DFT results

BaNb4O6 in P4/mmm / DFT (r2SCAN) / λ × mean-squared phonon energy: 352 meV² / α²F-weighted log-average phonon energy from r2SCAN, including any correction for SOC: 29.5 meV
Ni₃ScB₂ in Imma, no. 74 / DFT (r2SCAN) / λ × mean-squared phonon energy: 399 meV² / logarithmic average phonon frequency ω_log in r2SCAN: 24.8 meV